{"formula": "CoCs₂O₁₂Pu₃", "sg": "R-3m", "xc": "r2SCAN", "energy above hull [meV/atom]": 81, "cohesive energy [eV/atom]": 5.09, "states at Fermi level [per eV per atom]": 0.06, "unenhanced Sommerfeld coefficient [mJ/(mol K²)]": 2.5, "density [g/cm³]": 6.80, "formation energy with spin-orbit coupling [eV/atom]": -2.424}
{"formula": "In₃Pt₂Sc₃", "sg": "P-62m", "xc": "r2SCAN", "energy above hull [meV/atom]": 0.0, "cohesive energy [eV/atom]": 4.79, "states at Fermi level [per eV per atom]": 0.56, "unenhanced Sommerfeld coefficient [mJ/(mol K²)]": 10.48, "density [g/cm³]": 8.92, "formation energy with spin-orbit coupling [eV/atom]": -0.953}
{"formula": "YAl", "sg": "Pm-3m", "xc": "PBEsol", "mean linear thermal expansion coefficient at 300 K [10⁻⁶/K]": 12.35, "mean Grüneisen parameter at 300 K": 1.468, "heat capacity at constant pressure at 300 K [J/(mol K)]": 47.92, "entropy at 298.15 K [J/(mol K)]": 65.94}
{"formula": "MnPd8Sb2", "sg": "Imm2", "xc": "r2SCAN", "energy above hull [meV/atom]": 66, "cohesive energy [eV/atom]": 4.11, "states at Fermi level [per eV per atom]": 0.45, "unenhanced Sommerfeld coefficient [mJ/(mol K²)]": 11.6, "density [g/cm³]": 10.57, "formation energy with spin-orbit coupling [eV/atom]": -0.361}